Calculated properties

gallium(III) arsenate (GaAsO4) (C2221, no. 20), at a temperature of 600 K
functional: r2SCAN
frequency below which heat is carried (50%): 47 cm-1

LaPtGa2 (Cmcm, no. 63)
functional: r2SCAN
volume: 21.3 Å³/atom

CsHgTaCl6 (P312, no. 149)
functional: r²SCAN+rVV10
band centre from the valence band top (filled shells, Cl 3p): -3.01 eV

AgMgAsO4 (I-4)
functional: HSE06
electronic permittivity: 2.71
refractive index: 1.65
birefringence: 0.007
reflectance below the gap: 0.060
electronic polarisability: 9.39 Å³ per formula unit